First-principles data

## Ca5Zr3Ge6SiTeO28 [Pm]
r2SCAN results
volume of the conventional unit cell: 474.3 Å³
number of atoms in the cell: 44
volume per atom: 10.78 Å³

## Zn₂ScNbN₄ [Pm, No. 6]
r2SCAN results
conventional cell volume (Z = 1): 92.88 Å³
volume per atom: 11.61 Å³

## ordered In₁.₇₅Ga₀.₂₅Bi [C2/m, No. 12]
r2SCAN+rVV10 results
volume of the conventional unit cell: 719.0 Å³
number of atoms in the cell: 24

## TiSn3S8 [R-3m]
PET-OMat-S (machine-learned potential) results
unit cell volume (hexagonal axes, Z = 3): 842.8 Å³

## IrCu3 [P4/nmm]
r2SCAN results
unit-cell volume (8 atoms): 98.53 Å³

## Mg₂CuGeO₄ [Cm, No. 8]
SevenNet-0 (machine-learned potential) results
cell volume (16 atoms): 170.5 Å³

## AlGaAs₂ [Pmn2₁, No. 31]
PET-MAD-S 1.6 (machine-learned potential) results
unit-cell volume: 183.1 Å³
number of formula units Z: 2

## ordered Hf₀.₅Ti₀.₅B₂ [Immm, No. 71]
r2SCAN results
unit cell volume (12 atoms): 111.0 Å³

## MoWNb2S4Se4 [Pmm2]
GFN1-xTB (tight binding) results
remark: doubtful: it relaxed to a cell whose proportions differ from the given one's by over 8%
unit cell volume (12 atoms): 209.6 Å³

## V2O5 [Cmcm]
r2SCAN+rVV10 results
cell volume: 390.9 Å³
number of atoms in the cell: 28

## cadmium(II) telluride (CdTe) [Pnma, No. 62]
SevenNet-0+D3(BJ) (machine-learned potential) results
remark: doubtful: it relaxed to a cell whose proportions differ from the given one's by over 8%
cell volume V (Z = 4): 256.0 Å³

## NbRhNi [I4mm]
PBEsol results
unit cell volume: 83.43 Å³
number of formula units Z: 2

## YZnSi [P-6m2]
r2SCAN results
volume of the unit cell: 58.77 Å³
number of formula units Z: 1
volume per atom: 19.59 Å³

## MgHf2TiN4 [P4/mmm]
r2SCAN results
cell volume (Z = 1): 86.16 Å³

## Cs₄BaBr₆ [R3̄c, No. 167]
PBEsol results
cell volume V (hexagonal axes, 66 atoms): 2714 Å³

## Sr₂TiSnO₆ [Pmm2, No. 25]
PBE results
volume of the conventional unit cell: 131.7 Å³
number of formula units Z: 1
volume per atom: 13.17 Å³